Computed values

When TlNaO2 in No. 166 is calculated with r2SCAN with spin–orbit coupling (remark: The undoped crystal's own electrons and holes change the coefficient by 10 μV/K or more up to 10¹⁹ per cm³ at 900 K, and the second set's often at heavier doping and lower temperature too. Those values hang on the gap, and on giving electrons and holes the same relaxation time. r2SCAN usually makes a gap too narrow. HSE06 gives these bands a gap of 1.80 eV), the relaxation-time-normalized electrical conductivity of the undoped crystal parallel to the a axis at 600 K is 0.00056 ×10¹⁸ per Ω m s, the relaxation-time-normalized electrical conductivity of the undoped crystal parallel to the a axis at 900 K is 0.031 ×10¹⁸ per Ω m s, the σc/τ (undoped, 600 K) is 0.00047 ×10¹⁸ per Ω m s and the σc/τ (undoped, 900 K) is 0.026 ×10¹⁸ per Ω m s.